Simulation summary

According to HSE06, monoclinic silicon (P21/m, no. 11) has a cell volume V of 206.9 Å³ and a number of atoms in the cell of 10.